Task: estimate the DFT-LDA result for Ta2CrRh9 (P-3m1) (remark: another spin order may be lower).
Answer: magnetic moment per formula unit 0.96 μB

Q: What does TM give for Au2GaMn (Pmmm)?
A: The magnetic moment per formula unit is 0.00 μB.

Task: estimate the r2SCAN meta-GGA result for Cl6ErTb (P-3) (remark: 4f moments left out).
Answer: net magnetic moment 0.00 μB/formula unit

Task: estimate the r2SCAN meta-GGA result for AsGaO10Y4 (Cc).
Answer: magnetic moment per formula unit 0.00 μB

Q: What does r2SCAN meta-GGA give for As3C12F32N12Re (P1) (remark: the magnetic order is undecided)?
A: The total spin moment is 2.00 μB per formula unit.

Task: estimate the HSE06 hybrid DFT result for CdCu4O8Zn (F-43m).
Answer: net magnetic moment per f.u. 8.00 μB

Q: What does DFT (PBEsol) give for Al3Pd4Zn (R-3m)?
A: The magnetic moment is 0.00 μB per formula unit.

Q: What does WC give for GaMnPdRh (F-43m) (remark: another spin order may be lower)?
A: The net magnetic moment is 4.39 μB/formula unit.

Task: estimate the r2SCAN+rVV10 result for AgISn4Te4 (P3m1).
Answer: net moment per formula unit 0.00 μB

Task: estimate the r2SCAN+rVV10 result for CLi2N2 (I4/mmm).
Answer: magnetic moment per formula unit 0.00 μB

Q: What does r2SCAN meta-GGA give for Ir3P3Pt5 (Pmmm)?
A: The magnetic moment per formula unit is 0.00 μB.

Q: What does r2SCAN+rVV10 give for orthorhombic InLiS2?
A: The total spin moment is 0.00 μB per formula unit.

Task: estimate the r2SCAN meta-GGA result for Ba(N3)Br (P4/nmm).
Answer: total magnetization 0.00 μB per formula unit

Q: What does r2SCAN meta-GGA give for LiPS2 (Cc)?
A: The net magnetic moment per f.u. is 0.00 μB.

Task: estimate the r2SCAN meta-GGA result for Co2Ni2Pt (C2/m).
Answer: total spin moment per formula unit 5.78 μB

Task: estimate the r2SCAN meta-GGA result for S4SeZn5 (I-4m2).
Answer: total magnetic moment per formula unit 0.00 μB

Task: estimate the r2SCAN+rVV10 result for O2SSc2 (P6_3/mmc).
Answer: total spin moment per formula unit 0.00 μB

Task: estimate the r2SCAN meta-GGA result for CCr2O4Ti2Zr (Imm2) (remark: doubtful; another spin order may be lower).
Answer: net magnetic moment 6.28 μB/formula unit

Q: What does r2SCAN meta-GGA give for Sm3Tl5 (Cmmm) (remark: 4f moments left out)?
A: The total spin moment is 0.00 μB/formula unit.

Q: What does DFT (PBEsol) give for NaCl-type PTm (remark: not the ground state)?
A: The total magnetic moment per formula unit is 1.63 μB.

Q: What does DFT (PBE) give for Ba2GeSe4 (P2_1/m)?
A: The total magnetization is 0.00 μB per formula unit.

Q: What does r2SCAN meta-GGA give for AsCu11 (P4/mmm)?
A: The magnetic moment is 0.00 μB per formula unit.

Task: estimate the r2SCAN+rVV10 result for NbRuS4 (P-1).
Answer: magnetic moment per formula unit 0.00 μB

Task: estimate the DFT (PBE) result for BiPtSr (Pnma).
Answer: total magnetic moment 0.00 μB per formula unit